Calculated properties

1. tetragonal NbNi$_{14}$Zn [P4/mmm, no. 123]: r²SCAN+SOC magnetocrystalline energy 0.024 meV per magnetic atom, κ (magnetic hardness) 1.25, theoretical maximum energy product 42 kJ/m³, spin part of the magnetisation 0.46 T
2. szmikite (MnSO$_4$·H$_2$O): r²SCAN+SOC magnetocrystalline energy 0.011 meV per magnetic atom
3. hexagonal Sc$_6$MnAl$_2$ [P$\bar{6}$2m, no. 189]: r²SCAN+SOC magnetocrystalline energy 0.078 meV per magnetic atom, spin part of the magnetisation 0.08 T
4. rhombohedral Sc$_3$TiFe$_8$ [R3m, no. 160]: r²SCAN+SOC magnetocrystalline energy -0.0007 meV per magnetic atom, spin part of the magnetisation 0.92 T